[GGA-PBEsol] ordered Cd0.5Hg0.5Se (#156): unit cell volume = 114.0 Å³, number of atoms in the cell = 4, volume per atom = 28.50 Å³
[r²SCAN] LaPdCu (#189): unit cell volume (Z = 3) = 187.8 Å³
[PBE+D3(BJ)] VW2MoS8 (P3m1): volume of the conventional unit cell (12 atoms) = 205.6 Å³
[GGA-PBEsol] In2CuSn (#12): cell volume V = 174.2 Å³, number of atoms in the cell = 8, volume per atom = 21.77 Å³
[GGA-PBEsol] yttrium disulfide (#71): volume of the unit cell (12 atoms) = 260.6 Å³
[r2SCAN+rVV10] PtS (P42/mmc): unit cell volume = 73.80 Å³, number of atoms in the cell = 4
[r²SCAN] LiCo2Ge (Fm-3m): cell volume = 172.3 Å³, number of atoms in the cell = 16
[MACE-MPA-0 (machine-learned potential)] beta-TaNO (P21/c): unit cell volume = 130.4 Å³, number of formula units Z = 4
[r2SCAN+SOC] Fr2TlGaCl6 (Fm-3m): unit cell volume (Z = 4) = 1281 Å³
[r2SCAN+U] CsFe2F7 (#38): cell volume V = 621.2 Å³, number of atoms in the cell = 40
[HSE] PbSi4O9 (#5): unit cell volume (28 atoms) = 311.7 Å³, volume per atom = 11.13 Å³
[AM05] palladium silicide (#189): unit cell volume = 124.2 Å³, number of atoms in the cell = 9
[GGA-PBEsol] scandium tantalate (#7): unit cell volume = 129.0 Å³, number of atoms in the cell = 12
[EAM (force field)] CuPt7 (#225): unit cell volume = 463.3 Å³, number of formula units Z = 4
[MS0] LuCuGe (P63mc): volume of the unit cell (6 atoms) = 103.6 Å³, volume per atom = 17.27 Å³
[r²SCAN] Ti2BC (#51): unit-cell volume (32 atoms) = 340.2 Å³